Calculated properties

Ba2Nb5O9 [P4/mmm]; DFT (r2SCAN); density ρ: 6.86 g/cm³; signed distance to the hull of all other phases (positive above): -11 meV atom⁻¹; atomization energy per atom: 6.68 eV per atom; N(E_F): 0.14 per eV per atom
RhPd2Sb4 [C2/m]; DFT (r2SCAN); average Bader volume of Rh: 18.2 Å3; average Bader volume of Pd: 19.2 Å3; average Bader volume of Sb: 23.5 Å3
orthorhombic PbF2; PET-OMAD-S (machine-learned potential); polycrystalline shear modulus in the Voigt-Reuss-Hill approximation: 14.69 GPa; Hill Young's modulus E_H: 39.88 GPa; energy relative to the fluorite phase: 12.36 meV atom⁻¹; ν (Hill average): 0.357; longitudinal sound speed in the polycrystalline material: 2.772 km s⁻¹; polycrystalline transverse sound velocity: 1.306 km s⁻¹ [observed: PbF2 (fluorite, Fm-3m): shear modulus 22.97 GPa (single crystal, 300 K, Hill average of single-crystal constants, ultrasonic pulse), longitudinal speed of sound 3.431 km/s (single crystal, 300 K, Hill average of single-crystal constants, ultrasonic pulse), transverse speed of sound 1.7 km/s (298 K, Hill average of single-crystal elastic constants, resonance); PbF2 (phase not stated): Young's modulus 59.8 GPa; PbF2 (β, Fm-3m): Poisson's ratio 0.33]
ordered CuGaSe0.5Te1.5 [C2], -3.6% isotropic strain within the (001) plane; DFT (r2SCAN); energy relative to the unstrained structure: 21.18 meV atom⁻¹; mean in-plane stress σ_∥ (positive = tensile): -3.743 GPa
Tl2Pu2Br7 [Cmmm]; r2SCAN+rVV10; m(Pu): 5.22 Bohr magnetons
HgCd2O3 [R-3m], indium atom occupying a cadmium lattice site (In_{Cd}), at the chemical potentials of the host's decomposition phases; r2SCAN with HSE06 band edges (remark: further charges may be stable; Its formation energy is below zero at every Fermi level, so either the crystal takes up this defect in bulk, or a competing phase that would limit it isn't listed); energy of defect formation with the Fermi level at the gap centre: -0.76 eV
BaSrO2 [R-3m], Cl on O's site; r2SCAN with HSE06 band edges (remark: further charges may be stable); (1+/0) donor level above the valence band: 3.99 eV; (1+/0) donor level below the conduction band: 0.01 eV
K2CdSnS4 [I-4], under 1 GPa; HISS+SOC; computed lowest direct bandgap: 3.376 eV
Pt2PdNi4 [R3m], spin-paired calculation; hybrid DFT (HSE06); computed band gap: 0.00 eV
KNO2 [Cm]; DFT (r2SCAN); modulus of hydrostatic compression: 13.1 GPa
CsAg3F9 [P6/mmm]; DFT (r2SCAN); density ρ: 4.64 g/cm³; signed distance to the hull of all other phases (positive above): 24 meV atom⁻¹; atomization energy per atom: 2.85 eV per atom; N(E_F): 0.15 per eV per atom
Ca2Hf3O8 [C2/m], at T = 600 K; DFT (r2SCAN); lattice contribution to the thermal conductivity parallel to a: 2.8 W/m·K; lattice contribution to the b-axis thermal conductivity: 3.6 W/m·K; κ_ph ∥ c: 4.4 W/m·K
tetragonal HfF4; r2SCAN0; high-frequency dielectric constant ε_∞: 2.43; minimum optical phonon frequency at q = 0: 63 1/cm; ω_max(Γ) with LO–TO splitting: 662 1/cm
double perovskite Gd2ZnTiO6, at T = 300 K; DFT (r2SCAN); phonon thermal conductivity (κ_ph): 3.6 W/m·K; isotopically pure lattice thermal conductivity: 3.6 W/m·K; lattice thermal conductivity at a grain size of 100 nm: 2.6 W/m·K; thermal diffusivity α (lattice only): 1.3 mm²/s; C_V per unit volume: 2.86 MJ/(m³ K); anharmonic phonon line width in % of frequency (heat-capacity-weighted average): 3.5
film of V3Si on Si(100), with Zr segregated at the interface; DFT (r2SCAN); interface energy E_int: 0.75 J/m²
IBr [Cmcm]; r2SCAN+rVV10; convex hull distance ΔE_hull: 0.0 meV atom⁻¹; atomization energy per atom: 1.54 eV per atom; density ρ: 4.71 g/cm³; formation energy with SOC: -0.077 eV per atom [observed: IBr (Cmc21): formation enthalpy -10.5 kJ/mol, or -0.0544 eV/atom (298 K); IBr (orthorhombic, Cmc21): density 4.3 g/cm³ (298 K)]
Ce2U3O10 [P-1]; r2SCAN+U; formation energy: -3.74 eV per atom
Nb6NiGa2 [P-62m]; DFT (r2SCAN); plasma frequency: 2.81 eV; root-mean-square Fermi velocity: 2.69 ×10⁵ m/s; figure of merit ρ_0λ: 18.4 ×10⁻¹⁶ Ω m²; minimum unscreened plasma frequency: 1.92 eV; maximum plasma energy ħω_p: 4.04 eV; electrical resistivity times electron mean free path (ρ·λ) for transport along the best axis: 9.86 ×10⁻¹⁶ Ω m²
BaLu2O4 [Pnma], oxygen vacancy (V_{O}), 4c site (0.07, 0.25, 0.57); DD-RSH-CAM (remark: further charges may be stable); ZPL (h⁺ capture at q = +1): 3.81 eV; Franck–Condon relaxation energy on hole trapping by the +1 charge state: 0.99 eV; average phonon energy ⟨ħω⟩ for hole trapping at a defect of charge +1: 47 meV; Huang–Rhys factor (lower bound) for hole capture in the +1 charge state: 20.9; classical barrier height E_b for nonradiative h⁺ capture at q = +1: 2.00 eV; peak photon energy emitted if hole capture by the +1 charge state is radiative: 2.81 eV
LaCuOS [P4/nmm], nitrogen atom occupying an oxygen lattice site (N_{O}), optimal growth conditions for forming the defect; r2SCAN with HSE06 band edges; energy of defect formation with the Fermi level at the gap centre: 2.21 eV
NaMnO2 [P2/c]; HISS; computed band gap: 4.45 eV
PtPTe [Pbcn]; r2SCAN+rVV10; hole density-of-states effective mass: 2.8 m_0; effective density of states in the valence band at 300 K: 1.1e+20 cm⁻³; energy offset between the first and second valence bands: 0.00 eV
Rb2LiTaTe4 [Fddd]; r2SCAN+rVV10; absolute value of eQV_zz/h at the lithium nucleus: 0.058 MHz; frequency of the uppermost Li NQR line: 0.030 MHz; V_zz at the Ta nucleus: -4.34 ×10²¹ V/m²; electric field gradient asymmetry η at the tantalum nucleus: 0.88; absolute value of eQV_zz/h at the tantalum nucleus: 333 MHz; frequency of the uppermost Ta NQR line: 65.4 MHz
HfTaMn4 [P-3m1]; DFT (r2SCAN); V_zz at the Hf nucleus: -8.00 ×10²¹ V/m²; electric field gradient asymmetry η at the hafnium nucleus: 0.32; absolute value of eQV_zz/h at the hafnium nucleus: 652 MHz; frequency of the uppermost Hf NQR line: 138 MHz; V_zz at the Ta nucleus: -6.35 ×10²¹ V/m²; electric field gradient asymmetry η at the tantalum nucleus: 0.69